Calculations on indium yttrium aluminum nitride (InYAl$_2$N$_4$) [P3m1, #156] with AK13 yield a calculated smallest direct gap of 2.263 eV.
With HSE06, we obtain for a slab model of the (001) surface of intermetallic MoCoNi$_2$ (about 8 Å thick ({0001} on the underlying hexagonal axes), with Ir for the outermost Co) a calculated band gap of 0.00 eV.
Calculations on intermetallic Fe$_4$Rh$_2$Pd$_3$ [P$\bar{3}$m1, #164] with r2SCAN yield a plasma frequency of 5.04 eV, a rms Fermi velocity of 4.40 ×10⁵ m/s, a resistivity times mean free path of 13.1 ×10⁻¹⁶ Ω m², a lowest plasma frequency of 4.96 eV, a highest plasma frequency of 5.20 eV and a resistivity times mean free path along best axis of 12.9 ×10⁻¹⁶ Ω m².
Calculations on Ba2MnPoO6 [Fm-3m] with r2SCAN+U shifted to the HSE06 gap yield a refractive index at long wavelengths of 3.25, an electronic permittivity of 10.5, a refractive index at 589 nm of 2.66, an onset of direct absorption at 1 per μm of 1.08 eV, a calculated onset above band gap of 0.00 eV and an onset of direct absorption at 10 per μm of 1.24 eV.
With PBEsol, we obtain for Mn2PtNi9 [P4/mmm] a density of 10.40 g/cm³, a mean distance to the nearest neighbour of 2.480 Å, a lattice constant a of 3.544 Å, a lattice constant c of 10.59 Å and a mean distance from the Mn site to its 12 nearest neighbours of 2.486 Å.
Calculations on lanthanum yttrium sulfide (LaYS$_3$) [Pnma, #62] with r2SCAN yield an electrons per atom (filled shells, La 5d) of 1.8, an electrons per atom (filled shells, La 4f) of 0.2, a band centre from the valence band top (filled shells, La 4f) of -1.72 eV, an electrons per atom (filled shells, Y 4d) of 1.7, an electrons per atom (filled shells, S 3p) of 4.7 and a band centre from the valence band top (filled shells, S 3p) of -2.07 eV.
With r2SCAN+rVV10, we obtain for RbSnSeS$_2$ [P$\bar{1}$, #2] a field gradient Vzz (Se) of 49.1 ×10²¹ V/m² and a field gradient's asymmetry (Se) of 0.98.
Calculations on Sn on Bi's site in BiBO3 [P21/c] with r2SCAN with HSE06 band edges yield an emission width at 300 K (electron capture at charge 0) of 0.72 eV.
Calculations on Ba$_2$Co$_4$O$_7$Cl [P$\bar{1}$, #2] with r2SCAN+U yield a density of 5.04 g/cm³.
Calculations on electrons as charge carriers in Ba$_3$SiS$_5$ [I4/mcm, #140] with HSE06 with spin–orbit coupling yield a Seebeck coefficient at 300 K (doping 1e+18 per cm³) of -529 μV/K, a Seebeck coefficient at 300 K (doping 1e+19 per cm³) of -333 μV/K, a Seebeck coefficient at 300 K (doping 1e+20 per cm³) of -154 μV/K and a Seebeck coefficient at 300 K (doping 1e+21 per cm³) of -64 μV/K.
With HSE06, we obtain for C$_{13}$H$_{16}$N$_4$O$_2$ [P$\bar{1}$, #2] a calculated band gap of 3.61 eV.
Calculations on intermetallic TiNbRhIr [I$\bar{4}$m2, #119] with r2SCAN yield a resistivity times mean free path along worst axis of 9.12 ×10⁻¹⁶ Ω m².
With LDA, we obtain for intermetallic TiTaWGa [F$\bar{4}$3m, #216] (on the lattice of TiTaWAl) (remark: doubtful) a mean Fermi velocity of 2.180 10⁵ m/s.
Calculations on C$_{12}$H$_8$P$_8$ [P$\bar{1}$, #2] with r2SCAN+rVV10 yield an energy above hull of 152 meV/atom, a cohesive energy of 4.92 eV/atom and a density of 1.71 g/cm³.
With r2SCANh+SOC, we obtain for Zn$_2$Y$_2$Cu$_2$As$_3$P [Cm, #8] a volume of 19.0 Å³ per atom.
Calculations on zirconium ruthenium antimonide (ZrRu$_2$Sb) [P4/mmm, #123] with WC yield a density of states within about 0.2 eV of the Fermi level of 0.392 states/eV per atom and a mean Fermi velocity of 4.219 10⁵ m/s.
Calculations on the (201) surface of CaTa2O6 [Pnma] (ending in 2 O over 2 O and Ca) with r2SCAN yield an outer atoms move out from slab middle (O) of 0.00 Å.
Calculations on Sb2OS2 [Cmc21] with r2SCAN+rVV10 yield a mean electron effective mass of 0.28 electron masses.
With r2SCAN, we obtain for intermetallic PtAgZn$_6$ [P$\bar{6}$m2, #187] a plasma frequency of 7.78 eV, a rms Fermi velocity of 11.2 ×10⁵ m/s, a resistivity times mean free path of 9.47 ×10⁻¹⁶ Ω m², a lowest plasma frequency of 7.51 eV, a highest plasma frequency of 8.29 eV and a resistivity times mean free path along best axis of 8.13 ×10⁻¹⁶ Ω m².
With HSE06, we obtain for intermetallic CaPd$_6$Bi [Cmmm, #65] (Cmmm order) a calculated band gap of 0.00 eV.
Calculations on Tl2NbO3F [I4mm] with r2SCAN+rVV10 yield a mean Bader basin volume (Tl) of 26.8 Å³, a mean Bader basin volume (Nb) of 9.0 Å³, a mean Bader basin volume (O) of 13.5 Å³ and a mean Bader basin volume (F) of 12.7 Å³.
With PBEsol, we obtain for strontium metaplumbate (SrPbO$_3$) [C2/m, #12] a lowest optical phonon at the zone centre (negative if imaginary) of 75.14 cm⁻¹.
Calculations on francium technetium fluoride (FrTcF$_8$) [P4/nmm, #129] with r2SCAN shifted to the HSE06 gap yield a refractive index at 589 nm (across c) of 1.83 and a refractive index at 589 nm (along c) of 1.81.
With r2SCAN with HSE06 band edges, we obtain for a vacancy on the O sublattice (VO) in ordered Hf$_{0.875}$Ti$_{0.125}$O$_2$ [P1, #1] (site 1a at 0.36 0.12 0.3) (remark: further charges may be stable) a transition level above valence band (+2/+1) of 3.51 eV, a transition level below conduction band (+2/+1) of 1.23 eV, a transition level above valence band (+1/0) of 3.66 eV and a transition level below conduction band (+1/0) of 1.09 eV.
With r2SCAN, we obtain for diffusion of interstitial C in rock-salt magnesia (+4 charge state) (remark: this method missed its lab check) a migration barrier (in all three dimensions) of 2.61 eV.
Calculations on intermetallic Mg$_4$ZnGa [I422, #97] with r2SCAN yield a formation energy of -0.10 eV per atom.
With PBEsol, we obtain for Li2MgZnN2 [R3m] a lowest optical phonon at the zone centre (negative if imaginary) of 199.6 cm⁻¹, a mean electronic relative permittivity of 5.928 and a long-wavelength refractive index (mean over directions) of 2.435.
With r2SCAN+U, we obtain for Fe14O15 [P-1] a net magnetic moment of 0.00 μB per atom.
With r2SCAN, we obtain for pentalithium aluminate (Li$_5$AlO$_4$) [Pmmn, #59] (at 300 K) a frequency below which heat is carried (50%) of 106 cm-1 and a frequency below which heat is carried (90%) of 240 cm-1.
With r2SCAN, we obtain for Sc$_3$TeS [P2$_1$/m, #11] an interband ε2 (0.5 eV) of 45, an interband ε2 (0.75 eV) of 31, an interband ε2 (1 eV) of 23, an interband ε2 (1.25 eV) of 21, an interband ε2 (1.5 eV) of 19 and an interband ε2 (2 eV) of 12.
With r2SCAN+rVV10, we obtain for a tetragonal CdGeAs$_2$(110)/tetragonal AlInP$_2$(112) [zincblende (110)] stack (remark: not checked against measurements) a valence offset (film less substrate) of 0.61 eV and a conduction offset (film less substrate) of -1.07 eV.
Calculations on ScInSb$_2$S$_6$ [R3m, #160] (-1.5% biaxial strain in the (0001) plane) with r2SCAN+rVV10 yield a lowest optical phonon at the zone centre (negative if imaginary) of 19.51 cm⁻¹.